{"compound": "cubic Ga2Ca", "space_group": "Fd-3m", "method": "DFT (PBEsol)", "unit cell volume (Z = 8) [Å³]": 479.0}
{"compound": "tetragonal Ir4WZr", "space_group": "P4/mmm", "method": "r2SCAN meta-GGA", "volume of the conventional unit cell (Z = 2) [Å³]": 183.8}
{"compound": "monoclinic GaSc2YN4", "space_group": "C2/m", "method": "DFT (PBEsol)", "volume of the unit cell (Z = 2) [Å³]": 186.3, "volume per atom [Å³]": 11.64}
{"compound": "wurtzite ZnO", "space_group": "P63mc", "method": "PET-MAD-S 1.6 (machine-learned potential)", "unit cell volume [Å³]": 47.21, "number of atoms in the cell": 4}
{"compound": "rhombohedral YbBaPBr", "space_group": "R3m", "method": "DFT (PBE)", "unit cell volume (hexagonal axes, 12 atoms) [Å³]": 385.7}
{"compound": "tetragonal AgIr5", "space_group": "P4/mmm", "method": "LAK", "conventional cell volume (6 atoms) [Å³]": 92.17}
{"compound": "monoclinic Rb4H2O2BrCl", "space_group": "Pm", "method": "vdW-DF-C09", "unit cell volume (10 atoms) [Å³]": 241.9, "volume per atom [Å³]": 24.19}
{"compound": "trigonal WMnBaO6", "space_group": "P312", "method": "CHGNet 0.3.0 (machine-learned potential)", "unit cell volume (9 atoms) [Å³]": 136.1}